DFT results

## Cs2Ti6O6N3 (P-3)
DFT-r2SCAN results
total magnetic moment: 0.00 μB/formula unit

## rhombohedral Mn3NiMgO8 (R-3m)
DFT-r2SCAN results
magnetic moment: 0.00 μB/formula unit

## rhombohedral Cr2Ba3O8 (R-3m)
DFT-r2SCAN results
remark: other calculations of this phase find no net moment
net moment: 2.00 μB/formula unit

## monoclinic MoCsF6 (C2/m)
DFT-PBE results
magnetic moment: 1.00 μB per formula unit

## Sr5V3O12I (P63/m)
DFT-r2SCAN results
total spin moment: 0.00 μB per formula unit

## cubic GaMn2V (Fm-3m)
DFT-PBEsol results
remark: doubtful
magnetic moment: 1.94 μB per formula unit

## orthorhombic MoVN3 (Cmcm)
DFT-r2SCAN results
total spin moment per formula unit: 1.65 μB

## hexagonal In2TeSe (P-6m2)
r2SCAN+rVV10 results
total magnetic moment: 0.00 μB/formula unit

## cubic RePaO6 (Fd-3m)
DFT-r2SCAN results
total magnetic moment per formula unit: 0.00 μB

## orthorhombic NiCo2Ti (Cmcm)
DFT-r2SCAN results
total magnetic moment per formula unit: 2.27 μB

## Hf5Sn3 (P63/mcm)
DFT-r2SCAN results
magnetic moment per formula unit: 0.00 μB

## tetragonal Zn2GeS4 (I-42m)
DFT-r2SCAN results
total magnetic moment per formula unit: 0.00 μB

## tetragonal PbTl2GeSe4 (I-42m)
DFT-r2SCAN results
net magnetic moment: 0.00 μB per formula unit

## orthorhombic Pd2B (Pnnm)
DFT-PBEsol results
magnetic moment per formula unit: 0.00 μB

## rhombohedral CrCaF6 (R-3)
r2SCANh results
remark: the magnetic order is undecided
total magnetic moment per formula unit: 2.0 μB

## rhombohedral IrMnNi2O6 (R3)
DFT-r2SCAN results
magnetic moment per formula unit: 0.00 μB